Computed values

BaTiSiO5 in #15 was studied in DFT-r2SCAN, where its conduction-band effective mass equals 2.20 m_0. FeIn2Te3Se in #1 was studied in r²SCAN+rVV10, where its conduction-band effective mass equals 1.70 m_0. Ni2(TeO3)Cl2 in #11 was studied in r²SCAN+U+rVV10, where its conduction-band effective mass equals 6.10 m_0. Within DFT-r2SCAN, Ca4Ti3O10 in #139 is found to have a conduction-band effective mass of 0.64 m_0. K2BaCd2Te4 in #12 was studied in r²SCAN+rVV10, where its conduction-band effective mass equals 0.25 m_0. Within DFT-r2SCAN, MgAgP in #216 is found to have a conduction-band effective mass of 0.08 m_0. Within DFT-r2SCAN, Li6NI2F in Pmmn is found to have a conduction-band effective mass of 0.39 m_0. Within DFT-r2SCAN, AgAsS2 in #15 is found to have a conduction-band effective mass of 0.86 m_0.